Calculated properties

* Zr2S3Te [P3m1, No. 156]: rev-vdW-DF2 conventional cell volume 144.6 Å³, number of formula units Z 1
* AlInP2 [P-4m2, No. 115]: GFN1-xTB (tight binding) conventional cell volume 190.6 Å³, number of atoms in the cell 8, volume per atom 23.83 Å³
* Y2SrH8 [P4/mmm, No. 123]: PET-OMAD-S (machine-learned potential) conventional cell volume (11 atoms) 158.6 Å³, volume per atom 14.42 Å³
* BeMgS2 [Cm, No. 8]: r2SCAN conventional cell volume (Z = 4) 291.4 Å³
* Sc2AlInN4 [Pmm2]: PBE conventional cell volume 90.03 Å³, number of formula units Z 1
* Mo3WN4 [P-1, No. 2]: PBE conventional cell volume 80.78 Å³, number of formula units Z 1
* ScAgSrSe2S [Cmcm, No. 63]: r2SCAN conventional cell volume 553.9 Å³, number of atoms in the cell 24
* NiSc2O4 [I4/mmm]: PET-OMat-S (machine-learned potential) conventional cell volume (14 atoms) 156.5 Å³, volume per atom 11.18 Å³
* Zr2GeO6 [Immm, No. 71]: PBE conventional cell volume 194.7 Å³, number of formula units Z 2, volume per atom 10.82 Å³
* YCl3 [R-3c]: r²SCAN+rVV10 conventional cell volume (hexagonal axes, Z = 6) 657.8 Å³, volume per atom 27.41 Å³
* ilmenite lithium niobate: PBEsol conventional cell volume (hexagonal axes) 330.4 Å³, number of atoms in the cell 30, volume per atom 11.01 Å³
* Ga3Cu12Rh [P4/mmm, No. 123]: r2SCAN conventional cell volume 193.6 Å³, number of formula units Z 1, volume per atom 12.10 Å³